{"compound": "ZnSc2S4", "space_group": "Fd-3m", "method": "HSE", "unit-cell volume [Å³]": 1160, "number of formula units Z": 8}
{"compound": "Na2TaBiS6", "space_group": "R-3", "method": "MACE-MPA-0 (machine-learned potential)", "unit-cell volume (hexagonal axes, Z = 3) [Å³]": 702.2, "volume per atom [Å³]": 23.41}
{"compound": "TiV5", "space_group": "P-3m1", "method": "r2SCAN+SOC", "unit-cell volume [Å³]": 83.06, "number of formula units Z": 1}
{"compound": "Cd8Mg2SeSTe8", "space_group": "P1", "method": "HSE", "unit-cell volume [Å³]": 662.0, "number of formula units Z": 1, "volume per atom [Å³]": 33.10}
{"compound": "GaSb", "space_group": "I-4m2", "method": "PET-MAD-S 1.6 (machine-learned potential)", "unit-cell volume [Å³]": 93.75, "number of formula units Z": 2}
{"compound": "ordered Cd0.75Hg0.25Te", "space_group": "P-4m2", "method": "Stillinger-Weber (force field)", "unit-cell volume [Å³]": 271.3, "number of atoms in the cell": 8}
{"compound": "In3AlO6", "space_group": "R3", "method": "r²SCAN", "unit-cell volume (hexagonal axes, 30 atoms) [Å³]": 345.7, "volume per atom [Å³]": 11.52}
{"compound": "LaRuGeN", "space_group": "P4/nmm", "method": "r²SCAN", "unit-cell volume [Å³]": 139.4, "number of atoms in the cell": 8}
{"compound": "Heusler MnNi2Sn", "space_group": "Fm-3m", "method": "GGA-PBEsol", "unit-cell volume (Z = 4) [Å³]": 211.9, "volume per atom [Å³]": 13.25}
{"compound": "BaRhO6I", "space_group": "P312", "method": "GGA-PBEsol", "remark": "doubtful: two programs disagree under PBEsol", "unit-cell volume [Å³]": 139.9, "number of formula units Z": 1}
{"compound": "KAgCl2", "space_group": "P-4m2", "method": "PET-MAD-S 1.6 (machine-learned potential)", "remark": "doubtful", "unit-cell volume (Z = 1) [Å³]": 106.8, "volume per atom [Å³]": 26.69}
{"compound": "Co2NiBe2B", "space_group": "Cmcm", "method": "r²SCAN", "unit-cell volume [Å³]": 193.9, "number of atoms in the cell": 24}
{"compound": "rock-salt NbC", "space_group": "Fm-3m", "method": "LAK", "unit-cell volume [Å³]": 91.88, "number of formula units Z": 4}
{"compound": "Y6InBiO2", "space_group": "Fm-3m", "method": "HSE12", "unit-cell volume [Å³]": 869.2, "number of formula units Z": 4}
{"compound": "PdCoNiRhO6", "space_group": "R3", "method": "PET-OMat-S (machine-learned potential)", "unit-cell volume (hexagonal axes) [Å³]": 306.8, "number of atoms in the cell": 30}
{"compound": "FrPdH", "space_group": "Cmcm", "method": "B1WC", "unit-cell volume [Å³]": 314.7, "number of atoms in the cell": 12}